r2SCAN+rVV10 gives P6/mmm YGa2(10-11) on Pnma YScO3(001) a shortest nearest-neighbor distance across the interface of 1.96 Å and an interface dipole (ID) of 1.51 eV.
r2SCAN+rVV10 predicts that orthorhombic Ta5B6(010) covered by fcc Al(100) has a shortest nearest-neighbor distance across the interface of 2.08 Å.
r2SCAN+rVV10 gives cubic Na2S(110) covered by fcc Ag(110), lattice match 3 a shortest nearest-neighbor distance across the interface of 2.59 Å and an interface dipole (ID) of 1.27 eV.
r2SCAN+rVV10 predicts that tetragonal MgH2(100) covered by cubic ScAl3(100) has a shortest nearest-neighbor distance across the interface of 1.83 Å and an interface dipole (ID) of -0.123 eV.